rhombohedral HgZn4Se2Te3 (space group R3m, no. 160), under uniaxial strain of -1.2% in the [11-20] direction
functional: Hartree-Fock
volume: 30.3 Å^3/atom

KGdThTe6 (space group Amm2)
functional: r2SCAN+rVV10
magnitude of C_Q(Gd): 50.0 MHz
highest Gd NQR frequency: 26.5 MHz
Th-site V_zz: 4.91 ×10²¹ V/m²
η of the EFG at Th: 0.22
magnitude of C_Q(Th): 370 MHz
highest Th NQR frequency: 110 MHz

tetragonal BiSbOS2 (space group P4/nmm, no. 129)
functional: SevenNet-l3i5+D3(BJ) (machine-learned potential)
frequency of the lowest Γ-point optical mode (negative values denote imaginary frequencies): -51.86 cm^-1

La2ThB2N4 (space group Immm)
functional: r²SCAN
volume: 13.9 Å^3/atom

triclinic C7H8N2OS2 (space group P-1, no. 2)
functional: r2SCAN+rVV10
energy above the convex hull: 300 meV per atom
crystal binding energy relative to isolated atoms: 4.59 eV per atom
D_calc: 1.57 g/cm³

Ba4B2ON4 (space group Cmce), Be on B's site
functional: r2SCAN with HSE06 band edges
remark: further charges may be stable
no. of unpaired electrons for defect charge 0: 1
no. of unpaired electrons for defect charge -1: 0.00

orthorhombic ZrPt8Al2 (space group Immm, no. 71)
functional: r²SCAN
Zr-site V_zz: 2.11 ×10²¹ V/m²
η of the EFG at Zr: 0.24
magnitude of C_Q(Zr): 8.99 MHz
highest Zr NQR frequency: 2.67 MHz
Al-site V_zz: 1.60 ×10²¹ V/m²
η of the EFG at Al: 0.85

monoclinic MgMo2O7 (magnesium dimolybdate) (space group P2_1/c, no. 14), electrons
functional: HSE06 + SOC
thermopower at 300 K for a doping level of 1e+18 cm⁻³: -695 μV K⁻¹
thermopower at 300 K for a doping level of 1e+19 cm⁻³: -496 μV K⁻¹
thermopower at 300 K for a doping level of 1e+20 cm⁻³: -300 μV K⁻¹
thermopower at 300 K for a doping level of 1e+21 cm⁻³: -117 μV K⁻¹

cassiterite (tin(IV) oxide), Al_{Sn}-F_{O}
functional: HSE06
binding energy E_b for p-type limit, E_F = E_v (> 0 is attractive): 0.14 eV
binding energy E_b for E_F = E_v + E_g/2 (> 0 is attractive): 0.80 eV
binding energy E_b for n-type limit, E_F = E_c (> 0 is attractive): 0.80 eV
binding energy E_b for neutral pair from neutral constituents (> 0 is attractive): 2.89 eV

orthorhombic CaY2H8 (space group Immm, no. 71)
functional: r²SCAN
effective hole mass parallel to a: 0.14 m0
b-axis hole mass m_h,b: 0.20 m0
effective mass of holes in the c direction: 0.66 m0

tetragonal Cu4Au5Al (space group P4/mmm, no. 123)
functional: r²SCAN
formation energy: -0.12 eV per atom

orthorhombic Ho3Ag3Ga8 (space group Immm, no. 71)
functional: r²SCAN
density of states at the Fermi level: 0.20 per eV per atom